## hafnium selenite (No. 14)
r2SCAN results
energy above the convex hull: 0.0 meV/atom
E_coh per atom: 4.97 eV atom⁻¹
density: 5.08 g/cm^3
DFT+SOC formation energy: -1.807 eV atom⁻¹

## Mn3Cr3Sn2O16 (No. 8)
r2SCAN+U results
energy above the convex hull: 118 meV/atom
density: 5.06 g/cm^3
DFT+SOC formation energy: -1.843 eV atom⁻¹

## NbMo2C2 (R-3m), spin-orbit: if heavy
r2SCAN results
r2SCAN logarithmically averaged phonon energy ħω_log, with the spin-orbit coupling correction if any: 22.8 meV
clean-limit London penetration depth (r2SCAN, with any spin-orbit correction): 45 nm
r2SCAN superconducting coherence length in the clean limit, including any spin-orbit correction: 48 nm
superconducting gap variation across the Fermi surface (r2SCAN, SOC-corrected where applicable): 31 %
r2SCAN λ⟨ω²⟩ with spin-orbit correction where applied: 970 meV²

## film of cubic aluminum(111) on rhombohedral cesium oxide (0001)
r2SCAN+rVV10 results
minimum interfacial distance: 3.82 angstrom
interface dipole potential step ΔV: 2.41 eV

## Zr2GeTe (R3m)
r2SCAN results
modulus of rigidity: 59 GPa
Young modulus: 148 GPa

## (112)-oriented SrFe2(P2O7)2 surface (No. 2), O-terminated, with half a plane of O and O beneath
r2SCAN+U results
sphere-integrated magnetic moment of the topmost iron atoms: 3.86 μ_B

## Cu2CrSe4 (No. 121)
r2SCAN+rVV10 results
stiffness coefficient c11: 93.8 GPa
stiffness coefficient c12: 19.2 GPa
stiffness coefficient c13: 14.7 GPa
stiffness coefficient c33: 34.3 GPa
stiffness coefficient c44: 12.8 GPa
stiffness coefficient c66: 21.8 GPa

## Ir3Cu (No. 12)
r2SCAN results
unscreened free-carrier plasma energy ħω_p: 6.07 eV
smallest principal Drude plasma energy ħω_p: 3.37 eV
quasi-static Q_LSPR (−ε1/ε2) at 633 nm: 0.66
solar absorptance of an opaque sample: 25 %
luminous transmittance of a 10 nm thick film: 11 %
hyperbolic window width: 0.00 eV

## Pt6Cu5Ga (No. 71)
r2SCAN results
450 nm reflectance: 54 %
550 nm reflectance: 55 %
633 nm reflectance: 58 %
650 nm reflectance: 60 %

## Ca2AgAl7 (P-4m2)
PET-MAD-S 1.6 (machine-learned potential) results
bulk elastic modulus: 61 GPa

## Li5HBr3F (No. 8)
HSE06 results
remark: without LO-TO splitting
ω_max(Γ): 1007 cm^-1

## Y2C3N6 (No. 12), -1.5% isotropic strain within the (001) plane
PBEsol results
wavenumber of the lowest-lying optical phonon at the Brillouin zone centre (negative if imaginary): 112.5 cm^-1

## Sr2In3Al (No. 156)
r2SCAN results
real relative permittivity (n² − k²) at 633 nm: -11
imaginary relative permittivity (2nk) at 633 nm: 42

## AlMoO3 (No. 11)
r2SCAN+U results
maximum local moment m_max: 1.72 μ_B
magnetisation μ0M: 0.00 T
FM stabilisation energy against the most favourable competing order: -78 meV per magnetic atom

## (110)-oriented La3AlO6 surface (No. 36), O-terminated, with La and O beneath, from the bulk band edges
r2SCAN results
surface EA: 0.3 eV

## BaFe2(PO4)2 (No. 1), at 300 kelvin
r2SCAN+U results
v_median of heat carriers along the axis of smallest κ: 1.7 km/s
median τph (heat carriers, lowest-κ direction): 7.7 ps

## Fe3Ir4Al8 (No. 221)
r2SCAN results
mean atoms-in-molecules (AIM) charge on Fe: -0.76 e
mean atoms-in-molecules (AIM) charge on Ir: -3.68 e
mean atoms-in-molecules (AIM) charge on Al: 2.13 e

## Cu2Al2TeSe3 (C2), Cu vacancy, in the growth that favours it most
r2SCAN with HSE06 band edges results
E_form at the VBM (q = 0): 0.82 eV
E_form at the VBM (q = -1): 0.91 eV

## film of cubic lanthanum monoselenide (100) on orthorhombic copper diselenide (101)
r2SCAN+rVV10 results
work of interfacial separation: 1.83 J m-2
minimum interfacial distance: 2.97 angstrom
contact potential difference Φ(LaSe) − Φ(CuSe2): -3.01 eV

## BeGeN2 (No. 33)
r2SCAN results
upper-bound estimate of the polarization reversal barrier Eb: 293 meV/atom
polar well depth ΔE per atom (upper bound): 293 meV/atom
energy of the nonpolar reference structure relative to the polar phase: 293 meV/atom

## V4W3Cr (No. 123)
SevenNet-l3i5 (machine-learned potential) results
wavenumber of the lowest-lying optical phonon at the Brillouin zone centre (negative if imaginary): 54.76 cm^-1

## In5Ga4Sn (No. 8)
r2SCAN results
stiffness coefficient c11: 57.9 GPa
stiffness coefficient c12: 49.5 GPa
stiffness coefficient c13: 37.1 GPa
stiffness coefficient c22: 54.9 GPa
stiffness coefficient c23: 26.8 GPa
stiffness coefficient c33: 80.7 GPa

## double perovskite Sr2SmSbO6, substitutional F impurity at the O site, 4e (0.18, 0.03, 0.27)
r2SCAN with HSE06 band edges results
remark: 4f levels left out
(1+/1-) CTL above the VBM: 4.17 eV
(1+/1-) CTL below the CBM: 1.46 eV

## Hf8GeSi7 (No. 2)
r2SCAN, quasi-harmonic to first order results
average linear CTE at 300 K (r2SCAN): 7.7 10⁻⁶/K
linear thermal expansivity α averaged from 300 K to 1000 K using the r2SCAN meta-GGA: 8.36 10⁻⁶/K
mode-averaged Grüneisen parameter at 300 K calculated with the r²SCAN functional: 1.63
r2SCAN thermal pressure coefficient at 300 K: 3.55 MPa/K

## PdCuAu5 (No. 65)
r2SCAN results
C_abs/V of a small sphere in water (400–700 nm): 25 μm²/μm³
C_abs/V of a small sphere in water (700–1350 nm): 4.9 μm²/μm³

## interface of Zn0.6875Cd0.3125S0.8125Te0.1875 with ZnSe1−xTex (x = 0.5), coherently strained to (001)-oriented MgS
HSE06 + SOC results
conduction-band offset (ZnSe0.5Te0.5 minus Zn0.6875Cd0.3125S0.8125Te0.1875): 0.598 eV
valence-band offset (Zn0.6875Cd0.3125S0.8125Te0.1875 minus ZnSe0.5Te0.5): -0.782 eV
theoretical band gap Eg of Zn0.6875Cd0.3125S0.8125Te0.1875: 2.096 eV
theoretical band gap Eg of ZnSe0.5Te0.5: 1.912 eV

## TaV2B4 (Immm)
r2SCAN results
imaginary part of the interband dielectric function at 0.5 eV: 53
imaginary part of the interband dielectric function at 0.75 eV: 44
imaginary part of the interband dielectric function at 1 eV: 34
imaginary part of the interband dielectric function at 1.25 eV: 32
imaginary part of the interband dielectric function at 1.5 eV: 28
imaginary part of the interband dielectric function at 2 eV: 19

## Ni6CuZn2 (No. 12)
r2SCAN results
ħω_p: 4.47 eV
root mean square (RMS) electron velocity on the Fermi surface: 3.47 ×10⁵ m/s
resistivity–mean free path product (ρλ): 11.3 ×10⁻¹⁶ Ω m²
minimum plasma energy ħω_p: 4.09 eV
largest principal value of ωp: 4.92 eV
best-axis ρλ: 9.69 ×10⁻¹⁶ Ω m²

## Fe6Pd12Au (No. 148)
r2SCAN results
Fe 3d electron count per atom (filled states): 6.4
occupied Fe 3d band centre relative to EF: -3.60 eV
Pd 4d electron count per atom (filled states): 9.3
occupied Pd 4d band centre relative to EF: -3.10 eV
Au 5d electron count per atom (filled states): 9.7
occupied Au 5d band centre relative to EF: -4.42 eV

## 21R-silicon carbide, conduction electrons
HSE06 + SOC results
max. power factor/τ (Seebeck magnitude ≥ 100 μV/K, T = 900 K): 39 ×10¹⁰ W/(m K² s)

## Y5AlSe4 (No. 87)
r2SCAN results
unscreened free-carrier plasma energy ħω_p: 3.66 eV
smallest principal Drude plasma energy ħω_p: 3.42 eV
position of the lowest plasmon resonance: 15.32 eV
solar absorptance of an opaque sample: 56 %
luminous transmittance of a 10 nm thick film: 48 %
hyperbolic window width: 0.00 eV

## Na4BaAs2 (No. 166), +3% isotropic strain within the (10-10) plane
PBEsol+D3 results
theoretical minimum direct energy gap: 0.316 eV